amorphous (La2O3)0.52(Al2O3)0.48 | r2SCAN+rVV10 (remark: a learned potential made the glass) | average BEC of Al 2.66 e | average BEC of La 3.98 e | average BEC of O -2.23 e
amorphous (Nb2O5)0.449(TiO2)0.333(ZrO2)0.217 | r2SCAN+rVV10 (remark: a learned potential made the glass) | average BEC of Nb 6.27 e | average BEC of O -2.56 e | average BEC of Ti 5.16 e | average BEC of Zr 5.69 e
amorphous (Al2O3)0.67(Y2O3)0.33 | r2SCAN+rVV10 (remark: a learned potential made the glass) | average BEC of Al 2.71 e | average BEC of O -2.02 e | average BEC of Y 3.64 e
amorphous Ge24As15Te29S32 (at.%) | r2SCAN+rVV10 (remark: a learned potential made the glass) | average BEC of As 0.86 e | average BEC of Ge 2.37 e | average BEC of S -1.66 e | average BEC of Te -0.60 e
amorphous Ge5S81Te14 | r2SCAN+rVV10 (remark: a learned potential made the glass) | average BEC of Ge 2.72 e | average BEC of S -0.38 e | average BEC of Te 1.32 e
amorphous Se60As20Sb20 | r2SCAN+rVV10 (remark: a learned potential made the glass) | average BEC of As 1.87 e | average BEC of Sb 3.12 e | average BEC of Se -1.69 e
amorphous SiO2-GeO2-CaO (molar ratio 82:10:8) | r2SCAN+rVV10 (remark: a learned potential made the glass; the cells have voids) | average BEC of Ca 2.31 e | average BEC of Ge 3.19 e | average BEC of O -1.64 e | average BEC of Si 3.22 e
amorphous La0.5Zr0.5O1.065N0.457 | r2SCAN+rVV10 (remark: a learned potential made the glass) | average BEC of La 4.19 e | average BEC of N -3.30 e | average BEC of O -2.73 e | average BEC of Zr 4.63 e
amorphous Ge13Se87 (at.%) | r2SCAN+rVV10 (remark: a learned potential made the glass) | average BEC of Ge 2.33 e | average BEC of Se -0.35 e
amorphous Si49Y30B21 oxide | r2SCAN+rVV10 (remark: a learned potential made the glass) | average BEC of B 2.23 e | average BEC of O -1.80 e | average BEC of Si 3.27 e | average BEC of Y 3.59 e
amorphous 81.5SiO2·18.5Na2O | r2SCAN+rVV10 (remark: a learned potential made the glass) | average BEC of Na 1.07 e | average BEC of O -1.60 e | average BEC of Si 3.08 e
melt-quenched amorphous In<sub>0.46</sub>Sn<sub>0.31</sub>Si<sub>0.17</sub>Ge<sub>0.06</sub>O<sub>1.77</sub> | r2SCAN+rVV10 (remark: a learned potential made the glass) | average BEC of Ge 3.45 e | average BEC of In 3.33 e | average BEC of O -2.00 e | average BEC of Si 3.28 e | average BEC of Sn 3.97 e